Computed values

* tetragonal Nb-Ni-Sn compound NbNi9Sn2 [P4/mmm], interstitial beryllium atom: DFT (r2SCAN) binding energy (BE) of one additional Be atom -0.54 eV, effective volume of one added beryllium atom 8.9 Å³, change in total magnetization of the cell upon insertion of one Be atom 0.00 μ_B